Calculated properties

Crystal & Space group & Theory & Result \\
\hline
Ba1 F8 Ra3 & Pm$\bar{3}$m & r²SCAN+SOC & cell volume V (12 atoms) 254.6 Å³ \\
Hf2 K1 N3 & Cmcm & r2SCAN & cell volume V 375.1 Å³; number of atoms in the cell 24 \\
Cu1 Gd1 O2 & R$\bar{3}$m & r²SCAN+U+rVV10 & cell volume V (hexagonal axes, Z = 3) 190.7 Å³ \\
Bi6 O8 S1 & R$\bar{3}$ & r2SCAN & cell volume V (hexagonal axes, 45 atoms) 841.1 Å³ \\
zinc-blende CdTe & F-43m & Stillinger-Weber (force field) & cell volume V 275.4 Å³; number of atoms in the cell 8; volume per atom 34.43 Å³ \\
LiNbNi2As2 & R3m & r2SCAN & cell volume V (hexagonal axes, 18 atoms) 267.7 Å³ \\
Mo2 S7 Se1 W2 & Pm & PBE+D3(BJ) & cell volume V 211.9 Å³; number of atoms in the cell 12; volume per atom 17.66 Å³ \\
Tl2GeClBr5 & I4mm & HSE06 & cell volume V (Z = 2) 563.2 Å³ \\
Au1 Pd2 V1 & P4/mmm & PBEsol & cell volume V 58.78 Å³; number of atoms in the cell 4 \\
Cd3 Ga3 Pd1 Sn2 & P$\bar{6}$2m & PET-MAD-S 1.6 (machine-learned potential) & cell volume V 191.1 Å³; number of atoms in the cell 9 \\
Au2 Ba1 P4 & I4/mmm & r2SCAN & cell volume V 304.2 Å³; number of atoms in the cell 14 \\
Cm3O2Cl5 & P21/m & r²SCAN+rVV10 & cell volume V (20 atoms) 406.4 Å³ \\